[rev-vdW-DF2] B2 TiAl (Pm-3m), on the lattice of TiMo: density of states within about 0.2 eV of the Fermi level = 1.124 states/eV per atom, mean Fermi velocity = 2.734 10⁵ m/s
[r²SCAN+rVV10] Mg₅Zn₃Ta₄O₁₈ (P3), no spin: formation energy = -2.84 eV/atom